Simulation summary

Compound  Space group  System  Theory  Remark  Result
La₃ScO₆  R3̄  hole carriers  r2SCAN+SOC  The holes are so heavy that they may hop rather than move in bands, which the calculation assumes  maximum power factor per unit relaxation time (PF/τ) at 300 K 7.6 ×10¹⁰ W/(m K² s); maximum power factor per unit relaxation time (PF/τ) at 600 K 8.5 ×10¹⁰ W/(m K² s); maximum power factor per unit relaxation time (PF/τ) at 900 K 8.5 ×10¹⁰ W/(m K² s)
BaAgScSe3  P21/m  Sc vacancy, in the growth that favours it most  r2SCAN+rVV10 with HSE06 band edges  -  defect formation energy ΔHD,q (q = +1, EF = EV) 2.09 eV; defect formation energy ΔHD,q (q = -2, EF = EV) 2.44 eV; defect formation energy ΔHD,q (q = -3, EF = EV) 3.26 eV
Ga₃Se₄  P2  -  r2SCAN+rVV10  -  formation energy from the elements -0.61 eV/atom
CsGaUO₂(PO₄)₂  P1̄  -  r²SCAN  -  Cs 5p orbital occupancy per atom 6.0; occupied Cs 5p band centre relative to the VBM -5.81 eV; Ga 4s orbital occupancy per atom 0.5; occupied Ga 4s band centre relative to the VBM -7.70 eV; Ga 4p orbital occupancy per atom 0.8; occupied Ga 4p band centre relative to the VBM -5.00 eV
ordered Ga₀.₂₅Al₀.₇₅N  Pmn2₁  Alᵢ, growth conditions giving the lowest defect formation energy  r2SCAN with HSE06 band edges  further charges may be stable  defect formation energy ΔHD,q (q = +3, EF = EV) -0.18 eV; defect formation energy ΔHD,q (q = -2, EF = EV) 20.33 eV
Sr₂Cu₃O₄Cl₂  I4/mmm  (112) face, Sr termination above CuO₂Cl₂, from the bulk band edges  r²SCAN  -  E_vac − E_VBM 3.39 eV
Ba2PdSe  R-3m  -  r²SCAN  -  ΘD (elastic) 186.2 K
RbNa5As2  Immm  -  HSE06  -  calculated Eg^dir 0.351 eV
MgSn  Pm3̄m  -  HSE06  -  calculated VBM–CBM gap 0.00 eV
ordered MgSe₀.₅Te₀.₅  R3̄m  -  GGA-PBEsol  -  volume 22.9 A^3/atom
RbAgSe  P-6m2  -  r2SCAN+rVV10  -  Vzz at the Rb nucleus -3.03 ×10²¹ V/m²; Rb-site field-gradient asymmetry parameter 0.00; unsigned quadrupole coupling constant (QCC) of Rb 9.79 MHz; highest-frequency Rb NQR line 4.90 MHz; Vzz at the Ag nucleus 20.5 ×10²¹ V/m²; Ag-site field-gradient asymmetry parameter 0.00
Sr2Au4Ge3Si  P-4m2  -  r²SCAN  -  400–700 nm absorption cross section per volume of a sphere in water in the small-particle limit 22 μm²/μm³; 700–1350 nm absorption cross section per volume of a sphere in water in the small-particle limit 6.2 μm²/μm³
I-42d CdGeAs2(101) on I-42d MgSiAs2(101), fit 2  -  -  r2SCAN+rVV10 with HSE06 band edges  not checked against measurements  valence-band edge of the film above that of the substrate 0.64 eV; conduction-band edge of the film above that of the substrate -0.67 eV
KCu2(SO4)2(OH)2  C2/m  -  HSE06  -  optical dielectric constant 3.28; refractive index n 1.81; birefringence δ 0.262; sub-bandgap reflectance 0.083; optical polarizability 20.0 Å³ per formula unit
KYHfTiO6  F-43m  -  MACE-MPA-0 (machine-learned potential)  -  formation energy from the elements -3.12 eV/atom
Mn5Co  Cmmm  -  r²SCAN  -  bulk modulus 94 GPa
CoAu₃Al₆  P3m1  -  r²SCAN  -  resistivity × MFP, worst axis 55.1 ×10⁻¹⁶ Ω m²
TlAgSr₂Br₆  R3  -  r2SCAN+rVV10 shifted to the HSE06 gap  -  refractive index perpendicular to the c axis at 589 nm 1.92; real part of the refractive index for E ∥ c at 589 nm 1.90
SrMg₇Al₅  Cm  neutral V(Mg) (next to 5 Al, 8 Mg and 1 Sr), 26 atoms per supercell  r²SCAN  -  mean outward displacement of first-shell atoms from the defect site -0.008 Å; largest atomic shift in the host crystal 0.230 Å
CaZn₃O₄  Cm  evaluated at temperature T = 300 K  r²SCAN  -  percentage ratio of third-order to harmonic forces under classical thermal sampling 22; four-phonon percentage of the total scattering rate of heat-carrying phonons 8; percentage of κ_lat carried by phonon coherences 2
RaSn(BO₃)₂  R3̄  -  r2SCAN shifted to the HSE06 gap  -  lowest photon energy with direct absorption coefficient α_dir ≥ 1 μm⁻¹ 6.00 eV; calculated E_onset − Eg 0.50 eV; lowest photon energy with direct absorption coefficient α_dir ≥ 10 μm⁻¹ 6.58 eV; α_dir(589 nm) 0.00 per μm; ideal PCE at 0.5 μm absorber thickness (direct transitions only) 0.0 %
amorphous boron aluminum barium oxide (B₀.₄₂Al₀.₃₉Ba₀.₁₉O₁.₄₀₅)  -  -  r2SCAN+rVV10  a learned potential made the glass  density 3.201 g cm⁻³; elastic modulus 52.433 GPa; ⟨CN_cation⟩ 4.409; average bond length 2.011 Å; formation energy relative to the pure elements -2.979 eV/atom
W2S3Te  Pm  -  HSE06+D3(BJ)  -  formation energy from the elements -0.76 eV/atom
CaMgSi2O6  C2/c  self-trapped hole  r²SCAN  -  stabilisation energy of the self-trapped state 1.01 eV; Et − Ev 2.41 eV; distortion energy E_dist 1.40 eV; migration barrier 0.35 eV